AuGa [Pnma, No. 62] | r2SCAN | thermal pressure at 300 K (a) 6.1 MPa/K | thermal pressure at 300 K (b) 4.8 MPa/K | thermal pressure at 300 K (c) 6.4 MPa/K
Ge3Te4 [C2/m, No. 12] | GAM | theoretical band gap 0.00 eV
LuZr3 [P4/mmm, No. 123] | r2SCAN+SOC | formation energy 0.08 eV per atom
CsRbMn2Cl6 [P63/mmc] | r2SCAN+U+rVV10 | electrons per atom (filled shells, Cl 3p) 5.7 | band centre from the valence band top (filled shells, Cl 3p) -2.04 eV
Mn13Si3 [P4mm, No. 99] | r2SCAN | volume 12.5 Å³ per atom
SrMg3Rh [Pm-3m] | r2SCAN | wavelength (dip in reflectance) 500 nm | reflectance (dip in reflectance) 38 %
Ga2GeTe [I-42d], Ni on Ga's site | r2SCAN+rVV10 with HSE06 band edges | transition level above valence band (0/-1) 0.21 eV | transition level below conduction band (0/-1) 0.92 eV | transition level above valence band (-1/-2) 0.80 eV | transition level below conduction band (-1/-2) 0.34 eV
Sc3Br7Cl [Cm, No. 8] | r2SCAN+rVV10 | states at the Fermi level 0.40 per eV per atom
Zn2SiTe4 [I-42m, No. 121] | MACE-MPA-0 (machine-learned potential) | lowest optical phonon at the zone centre (negative if imaginary) 54.64 cm⁻¹
Sc3Cu2Zn3 [P-62m, No. 189], with the lattice vectors of Sc3Pd2Zn3 | PBEsol | density of states within about 0.2 eV of the Fermi level 0.894 states/eV per atom
KNa2AuSe2 [Pnnm] | r2SCAN | static dielectric constant 9.8
Cu6SnWSe8 [F-43m, No. 216] | r2SCAN | shear modulus 22.2 GPa | Young's modulus 58.3 GPa | Poisson ratio 0.32 | density 6.07 g/cm³ | hydrostatic bulk modulus 53.0 GPa | universal anisotropy index 0.50
4H-SiC [P6_3mc, No. 186], defect pair of the C self-interstitial and Sc at the Si position | r2SCAN | binding energy (positive if they attract) (Sc_Si(-1) + C_i(+2) → Sc_Si–C_i(+1)) 1.65 eV | binding energy (positive if they attract) (Sc_Si(-1) + C_i(+1) → Sc_Si–C_i(0)) 1.07 eV | binding energy (positive if they attract) (Sc_Si(-1) + C_i(0) → Sc_Si–C_i(-1)) 0.53 eV | binding energy (positive if they attract) (Sc_Si(-1) + C_i(-1) → Sc_Si–C_i(-2)) 0.42 eV
CuGa2AsSe2 [I-4m2, No. 119], electrons in the conduction band | HSE06 with spin–orbit coupling | Seebeck coefficient at 300 K (doping 1e+18 per cm³) -197 μV/K | Seebeck coefficient at 300 K (doping 1e+19 per cm³) -66 μV/K
Ga2AsP(100) (P-4m2) [zincblende (110)] covered by rubidium selenide (110) (Fm-3m) | r2SCAN+rVV10 | work of separation 0.68 J/m² | shortest distance across 2.46 Å | interface dipole -2.71 eV
LaGd2Mg3Ir3 [Amm2, No. 38] | r2SCAN | field gradient Vzz (La) -1.78 ×10²¹ V/m² | quadrupole coupling size (La) 8.85 MHz | highest NQR line (La) 1.89 MHz | field gradient Vzz (Gd) -5.08 ×10²¹ V/m² | field gradient's asymmetry (Gd) 0.85